Calculations on LaAl(BO₃)₂ in R3̄ with DFT-r2SCAN yield a static dielectric constant of 15.0.
With DFT-r2SCAN, we obtain for scandium oxyfluoride (ScOF) in P2₁/c a static dielectric constant of 12.5.